Simulation summary

## K2US3 in C2/m, no. 12
r²SCAN+rVV10 results
on-site magnetic moment m_U: 1.96 μ_B

## Ba7In2SbN2 in Cmmm, no. 65
r²SCAN+rVV10 results
on-site magnetic moment m_In: 0.10 μ_B